Within r2SCAN meta-GGA, C36 ThMg2 (P63/mmc) is found to have a distance to the convex hull of 3 meV atom⁻¹, a crystal binding energy relative to isolated atoms of 3.12 eV/atom, a density of states at the Fermi level of 0.79 per eV per atom, an unrenormalised electronic heat capacity coefficient of 5.58 mJ/(mol K²), a ρ_calc of 5.96 g cm⁻³ and a SOC-corrected formation energy of -0.009 eV/atom. When ThMg2 (phase not stated) is measured, the formation enthalpy is -7.5 kcal/mol (298 K).
Co2Pd2Pt3 (C2/m) was studied in r2SCAN meta-GGA, where its distance to the convex hull equals 33 meV atom⁻¹, its crystal binding energy relative to isolated atoms equals 5.04 eV/atom, its density of states at the Fermi level equals 0.76 per eV per atom, its unrenormalised electronic heat capacity coefficient equals 12.60 mJ/(mol K²), its ρ_calc equals 15.35 g cm⁻³ and its SOC-corrected formation energy equals -0.078 eV/atom.
Within r2SCAN meta-GGA, MgPdPtGa (F-43m) is found to have a distance to the convex hull of 25 meV atom⁻¹, a crystal binding energy relative to isolated atoms of 4.34 eV/atom, a density of states at the Fermi level of 0.38 per eV per atom, an unrenormalised electronic heat capacity coefficient of 3.56 mJ/(mol K²), a ρ_calc of 11 g cm⁻³ and a SOC-corrected formation energy of -0.738 eV/atom.
Within r2SCAN meta-GGA, K2RhF6 (P-3m1) is found to have a phonon entropy at 50 K of 32.4 J/(mol K), a phonon entropy at 100 K of 92.7 J/(mol K), a phonon entropy at 200 K of 193.5 J/(mol K), a phonon entropy at 298 K of 266.4 J/(mol K), a phonon entropy at 600 K of 411.3 J/(mol K) and a phonon entropy at 1000 K of 522.9 J/(mol K).
Within r2SCAN meta-GGA, Y2CoGe3 (Cm) is found to have a distance to the convex hull of 120 meV atom⁻¹, a crystal binding energy relative to isolated atoms of 4.72 eV/atom, a density of states at the Fermi level of 0.49 per eV per atom, an unrenormalised electronic heat capacity coefficient of 6.96 mJ/(mol K²) and a ρ_calc of 6.58 g cm⁻³.
L12 PtNi3 (ε_biax = +2% in the (111) plane, all other strains zero) was studied in PBEsol+DMFT, where its Sommerfeld coefficient γ equals 43.68 mJ/(mol K²).
ordered W0.5Mo0.5O2 (Cmmm) was studied in harmonic phonons (r2SCAN+U, with PBEsol+U's Born charges), where its ratio of upper to lower edge of the lowest phonon band gap (r2SCAN+U, 1 if no gap) equals 1, its zero-point energy (r2SCAN+U) equals 71.2 meV atom⁻¹, its S_vib (298 K, r2SCAN+U) equals 52.5 J/(mol K) and its phonon heat capacity at 298 K in the harmonic approximation (r2SCAN+U) equals 55.5 J/(mol K).
SrFeAl3 (Pm-3m) was studied in r2SCAN meta-GGA, where its distance to the convex hull equals 96 meV atom⁻¹, its crystal binding energy relative to isolated atoms equals 3.63 eV/atom, its density of states at the Fermi level equals 0.20 per eV per atom, its unrenormalised electronic heat capacity coefficient equals 2.35 mJ/(mol K²) and its ρ_calc equals 3.77 g cm⁻³.
Co2CuAl (Fm-3m) (on the lattice of Rh2CuAl) was studied in PBEsol+DMFT, where its Sommerfeld coefficient γ equals 27.756 mJ/(mol K²).
Within r2SCAN meta-GGA, Mg3CuAu12 (P4/mmm) is found to have a distance to the convex hull of 20 meV atom⁻¹, a crystal binding energy relative to isolated atoms of 3.43 eV/atom, a density of states at the Fermi level of 0.31 per eV per atom, an unrenormalised electronic heat capacity coefficient of 11.7 mJ/(mol K²), a ρ_calc of 15.27 g cm⁻³ and a SOC-corrected formation energy of -0.308 eV/atom.
Within r2SCAN+rVV10, ordered Mg0.4Cd0.6Te0.2S0.8 (I-4m2) is found to have a phonon entropy at 50 K of 10.8 J/(mol K), a phonon entropy at 100 K of 26.0 J/(mol K), a phonon entropy at 200 K of 50.8 J/(mol K), a phonon entropy at 298 K of 68.2 J/(mol K), a phonon entropy at 600 K of 101.6 J/(mol K) and a phonon entropy at 1000 K of 126.6 J/(mol K).
Hf2ZrNi (P4/mmm) was studied in PBEsol+DMFT, where its Sommerfeld coefficient γ equals 8.696 mJ/(mol K²).